Cs2CuPdCl6 (I4/mmm) by r2SCAN+rVV10 => total magnetic moment per atom 0.1 μB per atom
NiAs-type AlP (P63/mmc, hexagonal) by r2SCAN+rVV10 => total magnetic moment per atom 0.0 μB per atom
GaAgSeS (Cc, monoclinic) by r2SCAN+rVV10 => total magnetic moment per atom 0.0 μB per atom
ScFeBa2AsO3 (P4/nmm, tetragonal) by r2SCAN => total magnetic moment per atom 0.0 μB per atom
Bi2PN (Cmc21, orthorhombic) by r2SCAN+rVV10 => total magnetic moment per atom 0.0 μB per atom
VGaCs2F6 (R-3m, rhombohedral) by r2SCAN+U => total magnetic moment per atom 0.2 μB per atom
Sc2Ba2O5 (Ima2, orthorhombic) by PBE0 => total magnetic moment per atom 0.0 μB per atom
NiHfB2O6 (R-3, rhombohedral) by r2SCAN => total magnetic moment per atom 0.0 μB per atom